{"formula": "tetragonal zirconium oxysulfide", "xc": "DFT (PBEsol)", "lowest zone-center optical phonon frequency (negative if imaginary) [1/cm]": 168.9, "κl,avg (300 K) [W/m·K]": 18.90, "κ_lat ⊥ c at 300 K [W/m·K]": 21.38, "lattice thermal conductivity in the c direction at 300 K [W/m·K]": 13.93, "mean phonon thermal conductivity κph at 300 K, excluding phonon-isotope scattering [W/m·K]": 19.54}
{"formula": "BaRhIrSi₂", "sg": "I-4m2", "xc": "DFT (PBEsol)", "lowest zone-center optical phonon frequency (negative if imaginary) [1/cm]": 99.21, "phonon-limited basal-plane resistivity at 300 K [uOhm cm]": 27.61, "c-axis ρe-ph at 300 K [uOhm cm]": 11.12, "electron-phonon coupling strength λ": 0.179, "electronic MFP λe (T = 300 K) [nm]": 15.07}